- Bi₂MgO₄ (space group P4₂/mbc): HSE06 conventional cell volume (Z = 4) 455.3 Å³, volume per atom 16.26 Å³
- LaPd2Sb2 (space group P4/nmm): MACE-MPA-0 (machine-learned potential) conventional cell volume (10 atoms) 232.7 Å³
- CdHgSeTe (space group P3m1): Stillinger-Weber (force field) conventional cell volume (4 atoms) 123.6 Å³, volume per atom 30.89 Å³
- TiMn2 (space group P63/mmc): vdW-DF2 conventional cell volume 159.2 Å³, number of formula units Z 4, volume per atom 13.27 Å³
- Sr₂AgSn (space group Fm3̄m): r2SCAN conventional cell volume (16 atoms) 501.3 Å³
- Pb₄Sb₂O (space group I4mm): SevenNet-0 (machine-learned potential) (remark: doubtful: it relaxed to a cell whose proportions differ from the given one's by over 8%) conventional cell volume (Z = 2) 411.2 Å³
- AlScInN3 (space group Imm2): PET-MAD-S 1.6+D3(BJ) (machine-learned potential) conventional cell volume (12 atoms) 127.5 Å³, volume per atom 10.62 Å³
- Ti₂Al (space group Pnma): r2SCAN conventional cell volume 199.8 Å³, number of formula units Z 4, volume per atom 16.65 Å³
- Ni₄Zn₃Si₃ (space group Pm): PBEsol conventional cell volume 125.5 Å³, number of formula units Z 1, volume per atom 12.55 Å³
- LiAlSe2 (space group P-4m2): r2SCAN+rVV10 conventional cell volume (Z = 1) 89.70 Å³
- HgZn3Se4 (space group P-43m): r2SCAN+rVV10 conventional cell volume 191.5 Å³, number of formula units Z 1
- Li₂GeSe₃ (space group Cc): r2SCAN conventional cell volume 568.9 Å³, number of formula units Z 4
- WNi₃Zn₂ (space group P4/mmm): PBEsol conventional cell volume (Z = 1) 71.89 Å³
- In₃AlAs₂Sb₂ (space group P3m1): r2SCAN conventional cell volume 242.1 Å³, number of atoms in the cell 8, volume per atom 30.26 Å³
- CsCl-type rubidium iodide (space group Pm3̄m): SevenNet-0+D3(BJ) (machine-learned potential) conventional cell volume (Z = 1) 83.49 Å³
- Ta₂Co₃Ge (space group P6₃/mmc): r2SCAN conventional cell volume (Z = 2) 155.3 Å³, volume per atom 12.94 Å³